| crystal | symmetry | system | theory | result |
|---|---|---|---|---|
| (112) CuAu-ordered Ga2AsP surface | - | - | the study of adsorption in HSE06+D4 (starting from r2SCAN's structures) | adsorption energy of O by HSE06+D4 0.76 eV; adsorption energy of S by HSE06+D4 -0.01 eV; adsorption energy of O less that of S by HSE06+D4 0.766 eV |
| Nb6RhAu | Pm-3 | (100) surface | the study of adsorption in HSE06+D4 (starting from r2SCAN's structures) | adsorption energy of O by HSE06+D4 -2.28 eV |
| (14-50) La3Pd4 surface | R-3, #148 | - | the study of adsorption in HSE06+D4 (starting from r2SCAN's structures) | adsorption energy of O by HSE06+D4 -2.12 eV |